Computed values

- ZrPtSb (Pnma): r²SCAN permittivity at 633 nm (ε1) 5.0, permittivity at 633 nm (ε2) 21
- Ca2CuP2 (C2/m): r²SCAN permittivity at 633 nm (ε1) 12, permittivity at 633 nm (ε2) 6.6